DFT results

Crystal	Symmetry	Theory	Volume of the unit cell [Å³]	Number of formula units Z
cubic Zn4SO3	P-43m, #215	PBEsol	107.5	1